Calculated properties

Crystal  Space group  Case  Theory  Longest distance from Ge to its first shell of neighbours [Å]  Strain normal to the (100) plane [%]
monoclinic CuGeSiP3  Cm, monoclinic  (100)-plane biaxial strain: -2.25%  r2SCAN meta-GGA  2.405  1.405